Computed values

Zr3NiAl3Ge2 (space group No. 189) | r²SCAN | interband ε2 (3 eV) 19 | interband ε2 (5 eV) 14
MgNi5P (space group No. 123) | r²SCAN | net magnetic moment 0.0 μB per atom
LaOSe (space group No. 64), conduction-band electrons | r2SCAN+SOC (remark: The undoped crystal's own electrons and holes change the coefficient by 10 μV/K or more up to 10¹⁹ per cm³ at 900 K, and the second set's often at heavier doping and lower temperature too. Those values hang on the gap, and on giving electrons and holes the same relaxation time. r2SCAN usually makes a gap too narrow. HSE06 gives these bands a gap of 1.38 eV) | highest power factor over relaxation time (300 K) 88 ×10¹⁰ W/(m K² s) | highest power factor over relaxation time (600 K) 140 ×10¹⁰ W/(m K² s) | highest power factor over relaxation time (900 K) 160 ×10¹⁰ W/(m K² s)
MnCrO4(112) slab (space group No. 63), O-terminated, with O beneath | r2SCAN+U | moment within spheres of topmost atoms (Cr) 0.14 μB | moment within spheres of topmost atoms (Mn) 3.97 μB
zircon (ZrSiO4), fluorine atom occupying an oxygen lattice site next to a nitrogen atom occupying an oxygen lattice site | PBE0 (remark: F_O–N_O(+5) may not be converged; the host may rearrange around F_O–N_O(+5); the host may rearrange around N_O(+4)) | binding energy (positive if they attract) (F_O(+1) + N_O(+4) → F_O–N_O(+5)) -0.74 eV
Fr2ZrTe3O12 (space group No. 166) | r²SCAN | mean Bader charge (Fr) 0.92 e | mean Bader charge (Zr) 2.73 e | mean Bader charge (Te) 3.51 e | mean Bader charge (O) -1.26 e
La3IrO7 (space group No. 63) | r²SCAN | largest spin moment within a sphere 0.82 μB | best other order less best altermagnet -2.2 meV per magnetic atom
LiGdCu2P2 (space group No. 164) | r²SCAN | magnetisation 0.90 T | spin polarisation at Fermi level 61 %